{"compound": "InAl3N2As2", "space_group": "Cmm2", "method": "DFT-PBEsol", "unit cell volume (16 atoms) [Å³]": 268.7}
{"compound": "Mg2RhPb", "space_group": "Fm-3m", "method": "DFT (r2SCAN)", "unit cell volume (16 atoms) [Å³]": 300.0}
{"compound": "Hf5TaSi4", "space_group": "P4/m", "method": "DFT (r2SCAN)", "volume of the unit cell [Å³]": 175.1, "number of formula units Z": 1}
{"compound": "PdTeSe", "space_group": "Pmn2_1", "method": "SCAN+rVV10", "volume of the unit cell (6 atoms) [Å³]": 136.0, "volume per atom [Å³]": 22.66}